With DFT (PBEsol), we obtain for Ru3Pd3Ge2Si (Amm2) a volume of the conventional unit cell (18 atoms) of 255.3 Å³.

Calculations on VMo2Si3C6 (P3m1) with DFT (r2SCAN) yield a unit cell volume (12 atoms) of 135.3 Å³.

Calculations on La7Pd17P12 (C2/m) with DFT (r2SCAN) yield a unit cell volume of 1284 Å³, a number of atoms in the cell of 72 and a volume per atom of 17.84 Å³.

With DFT (r2SCAN), we obtain for Ag16Hg7PdGe8S32 (P1) a unit cell volume (Z = 1) of 1468 Å³ and a volume per atom of 22.94 Å³.

Calculations on BaHfMoO6 (F-43m) with DFT (PBEsol) yield a unit cell volume (36 atoms) of 511.9 Å³.

Calculations on Mo5Ge3 (P63/mcm) with BLYP yield a unit cell volume (Z = 2) of 259.4 Å³.

With DFT (r2SCAN), we obtain for Ca2Pt2Sn3 (C2/m) a conventional cell volume of 322.7 Å³ and a number of atoms in the cell of 14.

With DFT (PBEsol), we obtain for sulvanite copper niobium selenide (P-43m) a unit cell volume of 175.1 Å³ and a number of atoms in the cell of 8.

Calculations on Ti2AgSi2 (P4/mbm) with DFT (r2SCAN) yield a volume of the unit cell (Z = 2) of 152.6 Å³.

With DFT (PBE), we obtain for Pb2HfZrO6 (P4/mmm) a unit-cell volume (10 atoms) of 145.2 Å³.

Calculations on strontium astatide (SrAt2) (P-3m1) with rev-vdW-DF2 yield a unit cell volume (Z = 1) of 144.6 Å³.

With DFT (PBEsol), we obtain for AgAlSTe (I212121) (remark: doubtful: two programs disagree under PBEsol) a cell volume of 398.6 Å³ and a number of atoms in the cell of 16.